Simulation summary

## GaCr3 in No. 223
r2SCAN meta-GGA results
S_vib at 50 K: 6.8 J/(mol K)
S_vib at 100 K: 32.8 J/(mol K)
S_vib at 200 K: 83.6 J/(mol K)
S_vib at 298 K: 119.6 J/(mol K)
S_vib at 600 K: 186.8 J/(mol K)
S_vib at 1000 K: 237.2 J/(mol K)

## V2PtTe6 in No. 12, atomically thin sheet, 1-layer slab
PBEsol+DMFT results
Sommerfeld parameter γ: 74.628 mJ/(mol K²)

## Ni2CaO4 in No. 11
harmonic phonons (r²SCAN, with PBEsol+U's Born charges) results
r2SCAN vibrational entropy at 298 K: 113.4 J/(mol K)
Cv (r2SCAN, harmonic, T = 298 K): 131.6 J/(mol K)
highest q = 0 phonon frequency from the analytic part of the r2SCAN dynamical matrix: 601 cm-1
frequency of the most unstable phonon mode from r2SCAN (negative, or 0 if all modes are stable): 0 cm-1
lowest zone-centre optical mode frequency calculated with r2SCAN (negative if imaginary): 163 cm-1
⟨ωph⟩ (r2SCAN): 375 cm-1

## VZrC in No. 65
PBEsol+DMFT results
Sommerfeld parameter γ: 5.502 mJ/(mol K²)